Computed values

With r2SCAN+rVV10, we obtain for tetragonal Bi4Ag3MgSr2 in P-4m2 an energy above the convex hull of 71 meV atom⁻¹, a cohesive energy of 2.98 eV/atom, a density of states at the Fermi level of 0.13 per eV per atom, an unenhanced Sommerfeld coefficient γ of 3.1 mJ/(mol K²), a crystallographic density Dx of 7.94 g/cc and a SOC-corrected formation energy of -0.415 eV/atom.
With r2SCAN, quasi-harmonic to first order, at constant pressure, with the electrons' part, if any, we obtain for tetragonal TiZrN in I41md a CP (r²SCAN, T = 300 K) of 62.4 J/(mol K).
In the lab, BaTiO3 (P4mm) at ambient pressure shows a standard entropy of 25.8 cal/(mol K) (298 K). Calculations on rhombohedral barium titanium oxide (BaTiO3) (at 4 GPa) with PBEsol yield an entropy at 298.15 K of 104.85 J/(mol K).
Calculations on orthorhombic FeCo7 in Imm2 with PBEsol+DMFT yield a Sommerfeld coefficient of 99.12 mJ/(mol K²).